{"formula": "Li₂TlGaTe₄", "sg": "I4̄, no. 82", "xc": "r²SCAN0", "computed smallest direct gap [eV]": 2.525}